Computed values

With r2SCAN and r2SCAN+rVV10, we obtain for InSe3 (space group P1) (remark: signs depend on the cell's orientation) a Pockels coefficient (r11) of 13.6 pm/V, a Pockels coefficient (r22) of -6.19 pm/V, a Pockels coefficient (r33) of -5.32 pm/V, a Pockels coefficient (r62) of -4.08 pm/V, a Pockels coefficient (r42) of -3.44 pm/V and a Pockels coefficient (r43) of 3.42 pm/V. Calculations on BaAgCoF$_{6}$ (space group P1) with r2SCAN+U yield a theoretical least direct gap slope with log volume of -0.61 eV, a log moment slope with log volume of 0.02 and a hydrostatic bulk modulus of 40.3 GPa. Calculations on Heusler Ni$_{2}$MnSb (space group Fm-3m) with r2SCAN yield an absorption of a small sphere in water (400 to 700 nm) of 13 μm²/μm³ and an absorption of a small sphere in water (700 to 1350 nm) of 9.2 μm²/μm³. Calculations on Cu2FeO2(BO3) (space group P1) with r2SCAN+U yield a volume of 9.9 Å³/atom. Calculations on MnZrSe$_{3}$ (space group P4/nmm) with r2SCAN+rVV10 yield a formation energy of -1.07 eV/atom. Calculations on YAgSn$_{2}$Se$_{4}$ (space group P2/m) with r2SCAN and r2SCAN+rVV10 (remark: has imaginary modes) yield an electronic permittivity of 13.1, a refractive index of 3.62, a birefringence of 0.156, a reflectance below the gap of 0.322, an electronic polarisability of 38.9 Å³ per formula unit and a highest polar longitudinal frequency of 201 cm-1. With PBEsol, we obtain for Cd$_{6}$TeS$_{4}$Se (space group Cm) a formation energy of -0.58 eV/atom. Calculations on an oxygen vacancy (V$_{\mathrm{O}}$) in amorphous hafnium-silicon-nitrogen-oxygen (18.2 at.% Hf, 18.2 at.% Si, 18.2 at.% N and 45.5 at.% O) with HSE06 (remark: this method failed its lab check in oxides; a learned potential made the glass) yield a standard deviation over sites of the transition level above valence band (+2/+1) of 0.21 eV, a standard deviation over sites of the transition level above valence band (+1/0) of 0.50 eV, a standard deviation over sites of the transition level above valence band (0/-1) of 0.41 eV, a standard deviation over sites of the transition level above valence band (-1/-2) of 0.42 eV, a standard deviation over sites of the transition level above valence band (+2/0) of 0.24 eV and a standard deviation over sites of the transition level above valence band (0/-2) of 0.17 eV.